Computed values

Crystal; Space group; Theory; Result
C2PbSi5; #38; HSE06 hybrid DFT; "volume of the conventional unit cell 261.8 Å³; number of atoms in the cell 16"
RbK2MgCl5 (rubidium potassium magnesium chloride); #71; r²SCAN+rVV10; volume of the unit cell (Z = 2) 509.8 Å³
CdHg2ZnTe4 (cadmium mercury zinc telluride); #160; PET-OMat-S (machine-learned potential); "cell volume (hexagonal axes) 837.8 Å³; number of formula units Z 3; volume per atom 34.91 Å³"
PdSnF8 (palladium tin fluoride); #44; r2SCAN meta-GGA; volume of the unit cell (Z = 2) 258.4 Å³
Sc2Zr2Au intermetallic; #139; r2SCAN meta-GGA; "volume of the conventional unit cell 218.9 Å³; number of atoms in the cell 10"
As2NbO10Ta; #99; DFT (PBE); "volume of the unit cell 187.5 Å³; number of formula units Z 1; volume per atom 13.39 Å³"
IrSi64 (iridium silicide); #166; revTPSS; "unit-cell volume (hexagonal axes) 3890 Å³; number of atoms in the cell 195"
LaTiAl2O6; R32; MACE-MPA-0 (machine-learned potential); cell volume (hexagonal axes, 30 atoms) 312.5 Å³
Sc4NiPt2 intermetallic; #139; DFT (PBEsol); volume of the unit cell (Z = 2) 247.4 Å³
Cu2Pt intermetallic; #71; PET-OMat-S (machine-learned potential); "cell volume V 79.32 Å³; number of formula units Z 2"
hcp Sc; -; PET-OMat-S (machine-learned potential); "conventional cell volume 49.34 Å³; number of atoms in the cell 2"
SrCo2In2 intermetallic; #139; DFT (PBEsol); "unit cell volume 207.4 Å³; number of atoms in the cell 10"